Q: What does HSE06+SOC give for conduction-band electrons in BaMgS2 (space group Pmmn)?
A: The thermoelectric power (TEP) at 600 K with doping of 1e+18 per cubic centimetre is -496 uV/K, the thermoelectric power (TEP) at 600 K with doping of 1e+19 per cubic centimetre is -300 uV/K and the thermoelectric power (TEP) at 600 K with doping of 1e+20 per cubic centimetre is -125 uV/K.

Q: What does HSE06+SOC give for conduction-band electrons in TiSnS3 (space group Pnma)?
A: The thermoelectric power (TEP) at 600 K with doping of 1e+18 per cubic centimetre is -683 uV/K, the thermoelectric power (TEP) at 600 K with doping of 1e+19 per cubic centimetre is -494 uV/K, the thermoelectric power (TEP) at 600 K with doping of 1e+20 per cubic centimetre is -297 uV/K and the thermoelectric power (TEP) at 600 K with doping of 1e+21 per cubic centimetre is -122 uV/K.

Task: estimate the HSE06+SOC result for p-type conduction in SrRh2Ga2 (space group Fddd).
Answer: thermoelectric power (TEP) at 600 K with doping of 1e+18 per cubic centimetre -66 uV/K, thermoelectric power (TEP) at 600 K with doping of 1e+19 per cubic centimetre -21 uV/K, thermoelectric power (TEP) at 600 K with doping of 1e+20 per cubic centimetre 169 uV/K and thermoelectric power (TEP) at 600 K with doping of 1e+21 per cubic centimetre 118 uV/K

Task: estimate the r²SCAN+SOC result for p-type conduction in CaMoO4 (space group C2/m) (remark: The holes are so heavy that they may hop rather than move in bands, which the calculation assumes).
Answer: thermoelectric power (TEP) at 600 K with doping of 1e+18 per cubic centimetre 843 uV/K, thermoelectric power (TEP) at 600 K with doping of 1e+19 per cubic centimetre 645 uV/K, thermoelectric power (TEP) at 600 K with doping of 1e+20 per cubic centimetre 447 uV/K and thermoelectric power (TEP) at 600 K with doping of 1e+21 per cubic centimetre 253 uV/K

Task: estimate the HSE06+SOC result for holes in FeB-type HfSi (space group Pnma).
Answer: thermoelectric power (TEP) at 600 K with doping of 1e+18 per cubic centimetre -30 uV/K, thermoelectric power (TEP) at 600 K with doping of 1e+19 per cubic centimetre -30 uV/K, thermoelectric power (TEP) at 600 K with doping of 1e+20 per cubic centimetre -27 uV/K and thermoelectric power (TEP) at 600 K with doping of 1e+21 per cubic centimetre 19 uV/K

Q: What does HSE06+SOC give for conduction-band electrons in SrInF5 (space group C2/c)?
A: The thermoelectric power (TEP) at 600 K with doping of 1e+18 per cubic centimetre is -520 uV/K, the thermoelectric power (TEP) at 600 K with doping of 1e+19 per cubic centimetre is -324 uV/K and the thermoelectric power (TEP) at 600 K with doping of 1e+20 per cubic centimetre is -144 uV/K.

Task: estimate the r²SCAN+SOC result for p-type conduction in K2PdF4 (space group C2/m) (remark: The holes are so heavy that they may hop rather than move in bands, which the calculation assumes).
Answer: thermoelectric power (TEP) at 600 K with doping of 1e+18 per cubic centimetre 875 uV/K, thermoelectric power (TEP) at 600 K with doping of 1e+19 per cubic centimetre 677 uV/K, thermoelectric power (TEP) at 600 K with doping of 1e+20 per cubic centimetre 479 uV/K and thermoelectric power (TEP) at 600 K with doping of 1e+21 per cubic centimetre 280 uV/K

Q: What does r²SCAN+SOC give for conduction-band electrons in MgZrO3 (space group R-3)?
A: The thermoelectric power (TEP) at 600 K with doping of 1e+18 per cubic centimetre is -833 uV/K, the thermoelectric power (TEP) at 600 K with doping of 1e+19 per cubic centimetre is -635 uV/K, the thermoelectric power (TEP) at 600 K with doping of 1e+20 per cubic centimetre is -436 uV/K and the thermoelectric power (TEP) at 600 K with doping of 1e+21 per cubic centimetre is -235 uV/K.

Task: estimate the HSE06+SOC result for electrons in BaAl2As2 (space group P21/c).
Answer: thermoelectric power (TEP) at 600 K with doping of 1e+18 per cubic centimetre -606 uV/K, thermoelectric power (TEP) at 600 K with doping of 1e+19 per cubic centimetre -409 uV/K, thermoelectric power (TEP) at 600 K with doping of 1e+20 per cubic centimetre -224 uV/K and thermoelectric power (TEP) at 600 K with doping of 1e+21 per cubic centimetre -84 uV/K

Q: What does HSE06+SOC give for p-type conduction in NaGe3P3 (space group Pmc21)?
A: The thermoelectric power (TEP) at 600 K with doping of 1e+18 per cubic centimetre is 664 uV/K, the thermoelectric power (TEP) at 600 K with doping of 1e+19 per cubic centimetre is 466 uV/K, the thermoelectric power (TEP) at 600 K with doping of 1e+20 per cubic centimetre is 270 uV/K and the thermoelectric power (TEP) at 600 K with doping of 1e+21 per cubic centimetre is 87 uV/K.

Q: What does HSE06+SOC give for conduction-band electrons in Na2ZnGe2S6 (space group Cc)?
A: The thermoelectric power (TEP) at 600 K with doping of 1e+18 per cubic centimetre is -602 uV/K, the thermoelectric power (TEP) at 600 K with doping of 1e+19 per cubic centimetre is -404 uV/K, the thermoelectric power (TEP) at 600 K with doping of 1e+20 per cubic centimetre is -211 uV/K and the thermoelectric power (TEP) at 600 K with doping of 1e+21 per cubic centimetre is -43 uV/K.

Task: estimate the r²SCAN+SOC result for p-type conduction in Sr2ZnTeO6 (space group C2/m).
Answer: thermoelectric power (TEP) at 600 K with doping of 1e+18 per cubic centimetre 798 uV/K, thermoelectric power (TEP) at 600 K with doping of 1e+19 per cubic centimetre 600 uV/K, thermoelectric power (TEP) at 600 K with doping of 1e+20 per cubic centimetre 402 uV/K and thermoelectric power (TEP) at 600 K with doping of 1e+21 per cubic centimetre 209 uV/K

Task: estimate the r²SCAN+SOC result for holes in YF3 (space group Cmcm).
Answer: thermoelectric power (TEP) at 600 K with doping of 1e+18 per cubic centimetre 873 uV/K, thermoelectric power (TEP) at 600 K with doping of 1e+19 per cubic centimetre 675 uV/K, thermoelectric power (TEP) at 600 K with doping of 1e+20 per cubic centimetre 477 uV/K and thermoelectric power (TEP) at 600 K with doping of 1e+21 per cubic centimetre 282 uV/K

Q: What does r²SCAN+SOC give for holes in CaTi(PO4)2 (space group C2/m)?
A: The thermoelectric power (TEP) at 600 K with doping of 1e+18 per cubic centimetre is 784 uV/K, the thermoelectric power (TEP) at 600 K with doping of 1e+19 per cubic centimetre is 585 uV/K, the thermoelectric power (TEP) at 600 K with doping of 1e+20 per cubic centimetre is 387 uV/K and the thermoelectric power (TEP) at 600 K with doping of 1e+21 per cubic centimetre is 188 uV/K.

Q: What does r²SCAN+SOC give for p-type conduction in Ge(PO4)F (space group Pnma)?
A: The thermoelectric power (TEP) at 600 K with doping of 1e+18 per cubic centimetre is 797 uV/K, the thermoelectric power (TEP) at 600 K with doping of 1e+19 per cubic centimetre is 598 uV/K, the thermoelectric power (TEP) at 600 K with doping of 1e+20 per cubic centimetre is 400 uV/K and the thermoelectric power (TEP) at 600 K with doping of 1e+21 per cubic centimetre is 200 uV/K.

Q: What does HSE06+SOC give for conduction-band electrons in BaSi4O9 (space group P-6c2)?
A: The thermoelectric power (TEP) at 600 K with doping of 1e+18 per cubic centimetre is -524 uV/K, the thermoelectric power (TEP) at 600 K with doping of 1e+19 per cubic centimetre is -327 uV/K, the thermoelectric power (TEP) at 600 K with doping of 1e+20 per cubic centimetre is -148 uV/K and the thermoelectric power (TEP) at 600 K with doping of 1e+21 per cubic centimetre is -59 uV/K.

Task: estimate the r²SCAN+SOC result for p-type conduction in Mg2AsPO7 (space group Cm).
Answer: thermoelectric power (TEP) at 600 K with doping of 1e+18 per cubic centimetre 758 uV/K, thermoelectric power (TEP) at 600 K with doping of 1e+19 per cubic centimetre 560 uV/K, thermoelectric power (TEP) at 600 K with doping of 1e+20 per cubic centimetre 362 uV/K and thermoelectric power (TEP) at 600 K with doping of 1e+21 per cubic centimetre 171 uV/K

Q: What does r²SCAN+SOC give for holes in Ca3InP3 (space group Pnma)?
A: The thermoelectric power (TEP) at 600 K with doping of 1e+18 per cubic centimetre is 571 uV/K, the thermoelectric power (TEP) at 600 K with doping of 1e+19 per cubic centimetre is 375 uV/K, the thermoelectric power (TEP) at 600 K with doping of 1e+20 per cubic centimetre is 193 uV/K and the thermoelectric power (TEP) at 600 K with doping of 1e+21 per cubic centimetre is 64 uV/K.

Q: What does r²SCAN+SOC give for holes in Zn2SnSiN4 (space group I-4)?
A: The thermoelectric power (TEP) at 600 K with doping of 1e+18 per cubic centimetre is 808 uV/K, the thermoelectric power (TEP) at 600 K with doping of 1e+19 per cubic centimetre is 610 uV/K, the thermoelectric power (TEP) at 600 K with doping of 1e+20 per cubic centimetre is 413 uV/K and the thermoelectric power (TEP) at 600 K with doping of 1e+21 per cubic centimetre is 227 uV/K.

Task: estimate the HSE06+SOC result for p-type conduction in TlGaSe2 (space group I4/mcm).
Answer: thermoelectric power (TEP) at 600 K with doping of 1e+18 per cubic centimetre 558 uV/K, thermoelectric power (TEP) at 600 K with doping of 1e+19 per cubic centimetre 363 uV/K, thermoelectric power (TEP) at 600 K with doping of 1e+20 per cubic centimetre 172 uV/K and thermoelectric power (TEP) at 600 K with doping of 1e+21 per cubic centimetre 41 uV/K

Task: estimate the HSE06+SOC result for p-type conduction in rhombohedral B4C.
Answer: thermoelectric power (TEP) at 600 K with doping of 1e+18 per cubic centimetre 725 uV/K, thermoelectric power (TEP) at 600 K with doping of 1e+19 per cubic centimetre 527 uV/K, thermoelectric power (TEP) at 600 K with doping of 1e+20 per cubic centimetre 329 uV/K and thermoelectric power (TEP) at 600 K with doping of 1e+21 per cubic centimetre 136 uV/K

Q: What does HSE06+SOC give for p-type conduction in Zn4B6O13 (space group I-43m)?
A: The thermoelectric power (TEP) at 600 K with doping of 1e+18 per cubic centimetre is 836 uV/K, the thermoelectric power (TEP) at 600 K with doping of 1e+19 per cubic centimetre is 637 uV/K, the thermoelectric power (TEP) at 600 K with doping of 1e+20 per cubic centimetre is 439 uV/K and the thermoelectric power (TEP) at 600 K with doping of 1e+21 per cubic centimetre is 240 uV/K.

Q: What does r²SCAN+SOC give for p-type conduction in GaSiS3 (space group P-31m)?
A: The thermoelectric power (TEP) at 600 K with doping of 1e+18 per cubic centimetre is 733 uV/K, the thermoelectric power (TEP) at 600 K with doping of 1e+19 per cubic centimetre is 535 uV/K, the thermoelectric power (TEP) at 600 K with doping of 1e+20 per cubic centimetre is 336 uV/K and the thermoelectric power (TEP) at 600 K with doping of 1e+21 per cubic centimetre is 137 uV/K.

Task: estimate the r²SCAN+SOC result for electrons in Cu4TiTe4 (space group I-42m) (remark: The undoped crystal's own electrons and holes change the coefficient by 10 μV/K or more up to 10¹⁹ per cm³ at 900 K, and the second set's often at heavier doping and lower temperature too. Those values hang on the gap, and on giving electrons and holes the same relaxation time. r2SCAN usually makes a gap too narrow. HSE06 gives these bands a gap of 1.47 eV).
Answer: thermoelectric power (TEP) at 600 K with doping of 1e+18 per cubic centimetre -692 uV/K, thermoelectric power (TEP) at 600 K with doping of 1e+19 per cubic centimetre -495 uV/K, thermoelectric power (TEP) at 600 K with doping of 1e+20 per cubic centimetre -301 uV/K and thermoelectric power (TEP) at 600 K with doping of 1e+21 per cubic centimetre -138 uV/K

Q: What does r²SCAN+SOC give for holes in NaHgPO4 (space group Cmcm)?
A: The thermoelectric power (TEP) at 600 K with doping of 1e+18 per cubic centimetre is 808 uV/K, the thermoelectric power (TEP) at 600 K with doping of 1e+19 per cubic centimetre is 610 uV/K, the thermoelectric power (TEP) at 600 K with doping of 1e+20 per cubic centimetre is 412 uV/K and the thermoelectric power (TEP) at 600 K with doping of 1e+21 per cubic centimetre is 221 uV/K.

Q: What does r²SCAN+SOC give for p-type conduction in Cu2AlBS4 (space group I-4)?
A: The thermoelectric power (TEP) at 600 K with doping of 1e+18 per cubic centimetre is 760 uV/K, the thermoelectric power (TEP) at 600 K with doping of 1e+19 per cubic centimetre is 562 uV/K, the thermoelectric power (TEP) at 600 K with doping of 1e+20 per cubic centimetre is 367 uV/K and the thermoelectric power (TEP) at 600 K with doping of 1e+21 per cubic centimetre is 188 uV/K.

Task: estimate the HSE06+SOC result for p-type conduction in Y2(SO4)3 (space group R-3c) (remark: The holes are so heavy that they may hop rather than move in bands, which the calculation assumes).
Answer: thermoelectric power (TEP) at 600 K with doping of 1e+18 per cubic centimetre 821 uV/K, thermoelectric power (TEP) at 600 K with doping of 1e+19 per cubic centimetre 623 uV/K, thermoelectric power (TEP) at 600 K with doping of 1e+20 per cubic centimetre 425 uV/K and thermoelectric power (TEP) at 600 K with doping of 1e+21 per cubic centimetre 228 uV/K

Task: estimate the HSE06+SOC result for conduction-band electrons in Sr2Ta2O7 (space group Cmc21).
Answer: thermoelectric power (TEP) at 600 K with doping of 1e+18 per cubic centimetre -591 uV/K, thermoelectric power (TEP) at 600 K with doping of 1e+19 per cubic centimetre -394 uV/K, thermoelectric power (TEP) at 600 K with doping of 1e+20 per cubic centimetre -203 uV/K and thermoelectric power (TEP) at 600 K with doping of 1e+21 per cubic centimetre -74 uV/K

Task: estimate the r²SCAN+SOC result for conduction-band electrons in Mg2Ge3O8 (space group C2/m).
Answer: thermoelectric power (TEP) at 600 K with doping of 1e+18 per cubic centimetre -449 uV/K, thermoelectric power (TEP) at 600 K with doping of 1e+19 per cubic centimetre -255 uV/K and thermoelectric power (TEP) at 600 K with doping of 1e+20 per cubic centimetre -94 uV/K

Q: What does r²SCAN+SOC give for electrons in Li3BN2 (space group P42/mnm)?
A: The thermoelectric power (TEP) at 600 K with doping of 1e+18 per cubic centimetre is -645 uV/K, the thermoelectric power (TEP) at 600 K with doping of 1e+19 per cubic centimetre is -447 uV/K, the thermoelectric power (TEP) at 600 K with doping of 1e+20 per cubic centimetre is -253 uV/K and the thermoelectric power (TEP) at 600 K with doping of 1e+21 per cubic centimetre is -93 uV/K.

Task: estimate the HSE06+SOC result for conduction-band electrons in Al5P3Se3 (space group Pmm2).
Answer: thermoelectric power (TEP) at 600 K with doping of 1e+18 per cubic centimetre -514 uV/K, thermoelectric power (TEP) at 600 K with doping of 1e+19 per cubic centimetre -321 uV/K, thermoelectric power (TEP) at 600 K with doping of 1e+20 per cubic centimetre -159 uV/K and thermoelectric power (TEP) at 600 K with doping of 1e+21 per cubic centimetre -55 uV/K

Task: estimate the r²SCAN+SOC result for electrons in beta-HfNBr (space group R-3m).
Answer: thermoelectric power (TEP) at 600 K with doping of 1e+18 per cubic centimetre -653 uV/K, thermoelectric power (TEP) at 600 K with doping of 1e+19 per cubic centimetre -454 uV/K, thermoelectric power (TEP) at 600 K with doping of 1e+20 per cubic centimetre -256 uV/K and thermoelectric power (TEP) at 600 K with doping of 1e+21 per cubic centimetre -71 uV/K